Calculated properties

Formula, Space group, Case, Method, Remark, Result
Nb3B4, Immm, at 600 K, r2SCAN, "metallic, and in good metals electrons carry most of the heat; by r2SCAN, their part is 74 W/(m K) at 300 K; the lattice part leaves out scattering by electrons, so may be too high", lattice thermal conductivity (kL) 33 W/(m·K); isotopically pure lattice thermal conductivity 34 W/(m·K); κL at 100 nm grain size 20 W/(m·K); lattice component of thermal diffusivity 9.1 mm²/s; volumetric heat capacity at constant volume 3.58 MJ/(m³ K); heat-capacity-weighted anharmonic linewidth (% of frequency) 0.85
Zr₄CBi₂N, P3̄m1, -, r2SCAN, -, "resistivity × MFP, worst axis 28.1 ×10⁻¹⁶ Ω m²"
GeSe, R3̄m, -, r2SCAN with spin–orbit coupling, "The undoped crystal's own electrons and holes change the coefficient by 10 μV/K or more up to 10¹⁹ per cm³ at 300 K, up to 10²⁰ at 600 K and up to 10²⁰ at 900 K, and the second set's often at heavier doping and lower temperature too. Those values, of which some even have their sign reversed, hang on the gap, and on giving electrons and holes the same relaxation time. r2SCAN usually makes a gap too narrow. HSE06 gives these bands a gap of 0.23 eV", undoped electrical conductivity over relaxation time along the a axis at 300 K 0.43 ×10¹⁸ per Ω m s; undoped electrical conductivity over relaxation time along the a axis at 600 K 3.2 ×10¹⁸ per Ω m s; undoped electrical conductivity over relaxation time along the a axis at 900 K 7.8 ×10¹⁸ per Ω m s; intrinsic c-axis conductivity normalised by the relaxation time τ at 300 K 0.37 ×10¹⁸ per Ω m s; intrinsic c-axis conductivity normalised by the relaxation time τ at 600 K 2.2 ×10¹⁸ per Ω m s; intrinsic c-axis conductivity normalised by the relaxation time τ at 900 K 4.7 ×10¹⁸ per Ω m s
Cd₃ZnTe₄, I4̄2m, -, r2SCAN+rVV10, -, ρ_calc 5.73 g/cc; energy relative to competing phases 3 meV atom⁻¹; cohesive energy 2.46 eV/atom
Cd₃In₃P₃Se₂S, Cm, under an applied pressure of 1.5 GPa, PBEsol, -, lowest optical phonon frequency at Γ (imaginary shown as negative) 40.28 cm⁻¹
CsPbPS₄, Pnma, -, r2SCAN and r2SCAN+rVV10, has imaginary modes, optical dielectric constant 4.94; refractive index 2.22; birefringence magnitude 0.319; below-gap reflectance 0.144; electronic polarizability volume 26.2 Å³ per formula unit; highest longitudinal-optic (LO) polar mode frequency 587 cm⁻¹
Y2Mo4O15, P21/c, Ta on Mo's site, "r2SCAN, against HSE06's band edges", -, "donor transition level below the conduction band minimum 3.06 eV; acceptor ionisation energy (EA − EV) 1.73 eV; min(ET − EV, EC − ET) for the deepest defect level 1.73 eV"
Cu3Sn, I4/mmm, -, SG4, without LO-TO splitting, highest Γ-point phonon frequency 211 cm⁻¹
Sr₂Au₃In₄Ga, P4̄m2, -, r2SCAN, -, reflectance trough wavelength 440 nm; dip reflectance 47 %
MnNi4Al, C2/m, -, r2SCAN, -, formation energy per atom -0.3 eV/atom
NiPtO₃, R3c, temperature: 300, r2SCAN+U, -, "four-phonon contribution to the total scattering rate of heat-carrying phonons at 300 K (BTE, r2SCAN+U) 2.5 %; phonon mean free path at 50% cumulative lattice thermal conductivity at 300 K (BTE, r2SCAN+U) 242.9 nm"
Y8Bi3AsTe4, R-3m, -, r2SCAN+rVV10, -, "resistivity × MFP, worst axis 24.7 ×10⁻¹⁶ Ω m²"
La₂Pd₃ZnAs₄, P4̄m2, -, r2SCAN, -, calculated bandgap energy 0.0 eV
Sr2YbRuO6, P21/c, -, r2SCAN, -, electron effective mass along the a axis 13 m0; electron effective mass along [010] 15 m0
RbPN₂, Fd3̄m, -, vdW-DF-cx, -, average electron effective mass 0.47 m0
Ba₂AmOsO₆, Fm3̄m, -, r2SCAN, -, volume 15 A^3/atom